| Crystal | Symmetry | Case | Theory | ε(+/2+) − E$_v$ [eV] | E$_c$ − ε(+/2+) [eV] | ε(0/+) − E$_v$ [eV] | E$_c$ − ε(0/+) [eV] |
|---|---|---|---|---|---|---|---|
| Li2SrGeS4 | I-42m | Co on Li's site | r2SCAN with HSE06 band edges | 0.05 | 3.20 | 1.83 | 1.41 |